Calculated properties

Ag1 Ba1 Se3 Y1 in Cmcm, No. 63 / r²SCAN+rVV10 / mass density 5.92 g/cm3 / formation energy with respect to competing phases -22 meV per atom / atomisation energy per atom 4.79 eV per atom
Ta3NbCoOs3 in R-3m / DFT-r2SCAN / mass density 16.75 g/cm3 / atomisation energy per atom 7.69 eV per atom / electronic DOS g(EF) 0.84 per eV per atom
carbon oxysulfide in R3m, No. 160 / DFT-r2SCAN / mass density 1.47 g/cm3 / formation energy with respect to competing phases 145 meV per atom / atomisation energy per atom 5.01 eV per atom
rocksalt zirconium monosulfide in Fm-3m, No. 225 / DFT-r2SCAN / mass density 5.74 g/cm3 / atomisation energy per atom 5.88 eV per atom / electronic DOS g(EF) 0.658 per eV per atom
lead dibromide in Fm-3m, No. 225 / DFT-r2SCAN / mass density 6.09 g/cm3 / atomisation energy per atom 2.86 eV per atom [experimental value: PbBr2 (Pnma): cohesive energy = 2.42 eV per atom (heats of formation); PbBr2 (orthorhombic, Pnma): density = 6.71 g/cm³ (calculated density, presumably from X-ray cell)]
NaBa3N in P63/mmc / DFT-PBE / mass density 3.44 g/cm3 / formation energy with respect to competing phases -28 meV per atom / atomisation energy per atom 2.71 eV per atom / electronic DOS g(EF) 0.77 per eV per atom
Ca2 N6 Na1 in I4/mmm, No. 139 / r²SCAN+rVV10 / mass density 2.78 g/cm3 / formation energy with respect to competing phases 29 meV per atom / atomisation energy per atom 4.32 eV per atom / electronic DOS g(EF) 0.49 per eV per atom
rubidium lutetium double phosphate in P-3m1, No. 164 / DFT-r2SCAN / mass density 4.63 g/cm3 / formation energy with respect to competing phases -39 meV per atom / atomisation energy per atom 5.36 eV per atom